Formula	Space group	Method	Remark	Result
CdSb4Te7	P-3m1	rev-vdW-DF2	-	unit cell volume 382.5 Å³; number of atoms in the cell 12; volume per atom 31.88 Å³
Pr5CuBi3	P6_3/mcm	r2SCAN+rVV10	-	unit cell volume 532.1 Å³; number of formula units Z 2
Ba2AuO3	Cmcm	r2SCAN meta-GGA	-	unit-cell volume 888.5 Å³; number of atoms in the cell 48; volume per atom 18.51 Å³
Ti2Ni4InGa	P4/mmm	AM05	-	cell volume (8 atoms) 105.6 Å³; volume per atom 13.20 Å³
Sb2TeBr	R-3m	HSEsol	-	volume of the conventional unit cell (hexagonal axes, 24 atoms) 776.9 Å³
Th2IrS	I41/amd	r2SCAN meta-GGA	-	conventional cell volume 407.5 Å³; number of atoms in the cell 16; volume per atom 25.47 Å³
Sr3RhC3P2N	Pm	HSE06 hybrid DFT	-	cell volume V 432.1 Å³; number of formula units Z 2
selenium	R-3	PET-OMAD-S+D3(BJ) (machine-learned potential)	doubtful: it relaxed to a cell whose proportions differ from the given one's by over 8%	volume of the conventional unit cell (hexagonal axes) 405.6 Å³; number of atoms in the cell 18